tetragonal Mg₄RhZn [P4/mmm, #123] by DFT (PBEsol) => lowest optical-branch frequency at the BZ center (negative for an imaginary mode) 66.51 cm-1
trigonal Li₂TiF₆ [P-31m, #162], [0001], [1-100] shear strain component = +1.12% by DFT (PBEsol) => lowest optical-branch frequency at the BZ center (negative for an imaginary mode) 168.3 cm-1, average high-frequency dielectric constant 2.580, isotropically averaged refractive index n(λ → ∞) 1.606